Within r2SCAN+U, Ba₂HfMoO₆ (I4/mmm, no. 139) is found to have an energy above hull of 7 meV/atom, a density of 7.59 g/cm³ and a formation energy with spin-orbit coupling of -3.183 eV/atom. Within DFT-r2SCAN, Cs₂NaRuOF₅ (I4mm, no. 107) is found to have an energy above hull of 5 meV/atom, a cohesive energy of 4.11 eV/atom and a density of 4.94 g/cm³. NaVMoO₆ (Cm, no. 8) was studied in DFT-r2SCAN, where its energy above hull equals 9 meV/atom, its cohesive energy equals 5.47 eV/atom and its density equals 3.81 g/cm³. LiSrN (Pnma, no. 62) was studied in DFT-r2SCAN, where its energy above hull equals 0.0 meV/atom, its cohesive energy equals 3.33 eV/atom and its density equals 3.64 g/cm³.